DFT results

formula; symmetry; theory; remark; result
Mg4In2Ga5; P2/m; r²SCAN; -; volume per atom 19.9 Å³/atom
LuFeSi; P4/nmm; PET-OMat-S (machine-learned potential); -; E_form -0.64 eV atom⁻¹
a-(PbO)0.75(Ga2O3)0.25; -; r²SCAN+rVV10; "a learned potential made the glass; this method failed its lab check; its conductivities tend to be low"; "AF thermal conductivity at 300 K 0.352 W/mK; thermal diffusivity α at 300 K 0.185 mm²/s"
monoclinic strontium calcium cadmium sulfide SrCa4CdS6; C2/m; HSE06; -; E_form -2.03 eV atom⁻¹
orthorhombic ruthenium diphosphide (101)/orthorhombic silicon diselenide (010) heterointerface; -; r²SCAN+rVV10 with HSE06 band edges; -; "valence-band offset (RuP2 minus SiSe2) 1.33 eV; conduction-band offset (RuP2 minus SiSe2) -0.28 eV"
Sr5Ir2Ga5; C2/m; r²SCAN; -; "Sr 4d PDOS at E_F (states/eV/Sr atom) 0.48; Ir 5d PDOS at E_F (states/eV/Ir atom) 0.50; Ga 4s PDOS at E_F (states/eV/Ga atom) 0.035; Ga 4p PDOS at E_F (states/eV/Ga atom) 0.84"
monoclinic HfZr2BC; C2/c; HSE06; -; "near-Fermi-level density of states (DOS, window half-width ≈ 0.4 eV) 0.329 states/eV per atom; shear modulus (VRH average) 109.2 GPa; Young's modulus (Voigt–Reuss–Hill average) 265.7 GPa; highest Γ-point phonon frequency of the simulation cell 618.8 cm⁻¹; energy of mixing ΔE_mix (reference states: HfZr2C2 and HfZr2B2, both in space group Immm) -7.301 meV/atom; Poisson's ratio (Voigt–Reuss–Hill average) 0.216"
In5Bi2; C2/m; r²SCAN+rVV10; -; N(E_F) with SOC 0.48 per eV per atom